{"formula": "RuAl2", "sg": "Fddd", "xc": "r²SCAN with HSE06 band edges", "p-type limit of E_F − E_V [eV]": -1.25, "n-type doping limit (E_CBM − E_F) [eV]": -0.29}
{"formula": "GeSi", "sg": "P-3m1", "case": "at a temperature of 600 K", "xc": "r2SCAN", "median mean free path Λ of thermal energy carriers [nm]": 100, "thermal-conductivity-weighted median phonon group velocity [km/s]": 3.4, "thermal-conductivity-weighted median phonon lifetime [ps]": 31}
{"formula": "LaNbO4(010) with a BeAl2O4(101) overlayer", "xc": "r²SCAN+rVV10", "work of separation (WoS) [J/m2]": 1.92, "minimum atom–atom distance between film and substrate [angstrom]": 1.59, "dipole potential step across the interface [eV]": 0.97}
{"formula": "SrHfSi3O9", "sg": "P-6c2", "xc": "r2SCAN", "formation energy from the elements [eV/atom]": -3.29}
{"formula": "Hf2ZrNi2Si3", "sg": "C2/m", "xc": "r2SCAN", "lattice parameter a [angstrom]": 9.832, "cell parameter along the b axis [angstrom]": 3.839, "lattice constant c [angstrom]": 12.90}
{"formula": "P4/mbm Nb3Si2(100) on P63mc CdSe(10-10)", "xc": "r²SCAN+rVV10", "minimum atom–atom distance between film and substrate [angstrom]": 2.59, "dipole potential step across the interface [eV]": -1.09}
{"formula": "NaSrRu2O8", "sg": "I-4", "xc": "r2SCAN", "magnetic moment per atom [μ_B/atom]": 0.25}
{"formula": "Cd2Zn3Te5", "sg": "I-4m2", "xc": "SOGGA", "bulk elastic modulus [GPa]": 48}
{"formula": "KCeHgCl6", "sg": "P-31c", "xc": "r²SCAN+rVV10", "magnetic moment per atom [μ_B/atom]": 0.00}
{"formula": "KTlTaBr6", "sg": "P-31c", "xc": "r²SCAN+rVV10", "V_zz(Ta) [×10²¹ V/m²]": 25.8, "(V_xx − V_yy)/V_zz at the Ta site": 0.10, "Ta quadrupolar coupling constant C_Q (absolute value) [MHz]": 1975, "highest NQR transition frequency for Ta [MHz]": 423, "V_zz(Br) [×10²¹ V/m²]": 19.0, "(V_xx − V_yy)/V_zz at the Br site": 0.62}
{"formula": "Ni3TeO6", "sg": "R-3", "xc": "r²SCAN+U", "in-plane (ab) electron effective mass [m_0]": 0.37, "electron effective mass along the c axis [m_0]": 0.39}
{"formula": "BaYbSi4N7", "sg": "P6_3mc", "case": "at a temperature of 600 K", "xc": "r2SCAN", "third- to second-order force ratio F_3/F_2 in percent at classical thermal displacements": 17, "% of heat-carrying phonon scattering from 4ph processes": 4, "wave-like tunneling share of κ_L in percent": 8}
{"formula": "Na3C26(BH4)2", "sg": "P3", "xc": "r²SCAN+rVV10", "interlayer sliding barrier [meV/Å²]": 0.01, "sliding barrier ΔE_slide (larger value if there are two inequivalent gaps) [meV/Å²]": 0.01}
{"formula": "BiGaTeO6", "sg": "P312", "case": "Bi vacancy", "xc": "r²SCAN with HSE06 band edges", "no. of unpaired e⁻ (charge -2)": 1, "no. of unpaired e⁻ (charge -3)": 0.00}
{"formula": "CsLi2Cl3", "sg": "P-4m2", "xc": "PET-OMAD-S (machine-learned potential)", "volume [Å³/atom]": 24.5}
{"formula": "C10H12O14Y2", "sg": "P-1", "case": "conduction-band electrons", "xc": "r²SCAN+SOC", "remark": "The electrons are so heavy that they may hop rather than move in bands, which the calculation assumes", "(PF/τ)_max (300 K) [×10¹⁰ W/(m K² s)]": 0.47, "(PF/τ)_max (600 K) [×10¹⁰ W/(m K² s)]": 0.24, "(PF/τ)_max (900 K) [×10¹⁰ W/(m K² s)]": 0.16}
{"formula": "Zr3S4Te2", "sg": "P-3m1", "case": "at 6 gigapascals", "xc": "HSE06", "electronic DOS in a window of about ±0.2 eV centered on the Fermi energy [states/eV per atom]": 0.181}
{"formula": "VS3", "sg": "P2_1/m", "xc": "r²SCAN+D4", "interlayer sliding barrier [meV/Å²]": 1.46, "sliding barrier ΔE_slide (larger value if there are two inequivalent gaps) [meV/Å²]": 1.46}
{"formula": "Sn2SiTe6", "sg": "P-1", "xc": "r²SCAN+rVV10", "volume [Å³/atom]": 32.0}
{"formula": "Y(CN2)F", "sg": "P2_1/m", "xc": "HSE06", "electronic contribution to the dielectric constant": 3.67, "index of refraction (n)": 1.92, "linear birefringence": 0.527, "sub-gap reflectivity R": 0.099, "electronic polarizability α_e [Å³ per formula unit]": 6.83}
{"formula": "Sc2Co2Ge", "sg": "C2/c", "xc": "r2SCAN", "critical temperature for antiferromagnetic order [K]": 280, "mean-field estimate of the ordering temperature [K]": 587, "Weiss temperature θ_W [K]": 265}
{"formula": "ZrMoN2", "sg": "Amm2", "xc": "PET-OMat-S (machine-learned potential)", "volume [Å³/atom]": 11.2}
{"formula": "Na2MoO2F4·H2O", "sg": "P2_12_12_1", "xc": "r²SCAN+rVV10", "effective valence band density of states (300 K) [per cm³]": 1.3e+21, "valence-band separation E_v1 − E_v2 [eV]": 0.00}
{"formula": "ScVO4(100) with a BaF2(110) overlayer", "xc": "r²SCAN+rVV10", "work of separation (WoS) [J/m2]": 0.744, "minimum atom–atom distance between film and substrate [angstrom]": 2.01, "dipole potential step across the interface [eV]": -2.34}